We ran r²SCAN on monoclinic Mg₈RhBi₂ [C2/m] and found that its permittivity at 633 nm (ε1) is 5.0 and its permittivity at 633 nm (ε2) is 26. When trigonal Zr₃Te₂S₄ [P3m1] is calculated with r²SCAN+rVV10, the permittivity at 633 nm (ε1) is 4.5 and the permittivity at 633 nm (ε2) is 6.7. We ran r²SCAN on cubic CaYPd₂ [Fm-3m] and found that its permittivity at 633 nm (ε1) is -8.6 and its permittivity at 633 nm (ε2) is 7.4. We ran r²SCAN on tetragonal BaAu₂Si₂ [P4/nmm] and found that its permittivity at 633 nm (ε1) is -2.9 and its permittivity at 633 nm (ε2) is 13. We ran r²SCAN on orthorhombic Ca₂Ru₂Al [Immm] and found that its permittivity at 633 nm (ε1) is -2.6 and its permittivity at 633 nm (ε2) is 20. When Y3NiAl3Ge2 [P-62m] is calculated with r²SCAN, the permittivity at 633 nm (ε1) is 5.9 and the permittivity at 633 nm (ε2) is 17. We ran r²SCAN on monoclinic La₅Pt₂Ge₅ [C2/m] and found that its permittivity at 633 nm (ε1) is 3.9 and its permittivity at 633 nm (ε2) is 15. We ran r²SCAN on tetragonal BaRh₂AsP [I4mm] and found that its permittivity at 633 nm (ε1) is 3.6 and its permittivity at 633 nm (ε2) is 8.8. When rhombohedral Hf₂CSb [R-3m] is calculated with r²SCAN, the permittivity at 633 nm (ε1) is 1.1 and the permittivity at 633 nm (ε2) is 13. We ran r²SCAN on tetragonal La₂Ir₃PtGe₄ [P-4m2] and found that its permittivity at 633 nm (ε1) is -2.4 and its permittivity at 633 nm (ε2) is 12. We ran r²SCAN on orthorhombic CuAl₃ [Pnma] and found that its permittivity at 633 nm (ε1) is -28 and its permittivity at 633 nm (ε2) is 44. When hexagonal AuNbSe₂ [P6₃/mmc] is calculated with r²SCAN, the permittivity at 633 nm (ε1) is 8.6 and the permittivity at 633 nm (ε2) is 9.8. When Sc4Ni3C5 [C2/m] is calculated with r²SCAN, the permittivity at 633 nm (ε1) is 0.57 and the permittivity at 633 nm (ε2) is 12. When cubic Ni₂₁SnB₂₀ [Pm-3m] is calculated with r²SCAN, the permittivity at 633 nm (ε1) is -4.5 and the permittivity at 633 nm (ε2) is 13. When LaPdGa2 [Cmmm] is calculated with r²SCAN, the permittivity at 633 nm (ε1) is -3.9 and the permittivity at 633 nm (ε2) is 14. When RhPd2Be3 [P4/mmm] is calculated with r²SCAN, the permittivity at 633 nm (ε1) is -2.0 and the permittivity at 633 nm (ε2) is 20. When HfCr4Al [F-43m] is calculated with r²SCAN, the permittivity at 633 nm (ε1) is 6.0 and the permittivity at 633 nm (ε2) is 24. We ran r²SCAN on orthorhombic Cu₃Au₅ [Cmmm] and found that its permittivity at 633 nm (ε1) is -9.1 and its permittivity at 633 nm (ε2) is 7.3. When Y2Ni4Sn3 [Cmce] is calculated with r²SCAN, the permittivity at 633 nm (ε1) is -0.65 and the permittivity at 633 nm (ε2) is 14. When Y5PdGa2 [Pbam] is calculated with r²SCAN, the permittivity at 633 nm (ε1) is -5.2 and the permittivity at 633 nm (ε2) is 17. When tetragonal CaIrPtGe₂ [P4/nmm] is calculated with r²SCAN, the permittivity at 633 nm (ε1) is -4.8 and the permittivity at 633 nm (ε2) is 17. We ran r²SCAN on ZrPd8Cu2 [C2/m] and found that its permittivity at 633 nm (ε1) is -9.1 and its permittivity at 633 nm (ε2) is 26. When CrSeS [R3m] is calculated with r²SCAN+rVV10, the permittivity at 633 nm (ε1) is 6.3 and the permittivity at 633 nm (ε2) is 5.5. When orthorhombic NbMnCoIr [Pmmm] is calculated with r²SCAN, the permittivity at 633 nm (ε1) is 11 and the permittivity at 633 nm (ε2) is 24. We ran r²SCAN on tetragonal LaPd₄As₂ [P4₂/mnm] and found that its permittivity at 633 nm (ε1) is -2.6 and its permittivity at 633 nm (ε2) is 16. When hexagonal YPdPtAl [P-6m2] is calculated with r²SCAN, the permittivity at 633 nm (ε1) is -7.0 and the permittivity at 633 nm (ε2) is 8.6. When orthorhombic Sr₃Ag₄Si₄ [Immm] is calculated with r²SCAN, the permittivity at 633 nm (ε1) is -0.69 and the permittivity at 633 nm (ε2) is 8.3. When tetragonal MnPdAl₂ [P4/mmm] is calculated with r²SCAN, the permittivity at 633 nm (ε1) is 0.43 and the permittivity at 633 nm (ε2) is 8.3. When Ca4Cd3In [I4/mmm] is calculated with r²SCAN, the permittivity at 633 nm (ε1) is -2.0 and the permittivity at 633 nm (ε2) is 8.8. We ran r²SCAN on monoclinic Pd₇InBi₂As₂ [C2/m] and found that its permittivity at 633 nm (ε1) is -14 and its permittivity at 633 nm (ε2) is 22. We ran r²SCAN on HoRuB4 [Pbam] and found that its permittivity at 633 nm (ε1) is 10 and its permittivity at 633 nm (ε2) is 15. When InPo [R3m] is calculated with r²SCAN+rVV10, the permittivity at 633 nm (ε1) is 17 and the permittivity at 633 nm (ε2) is 3.7.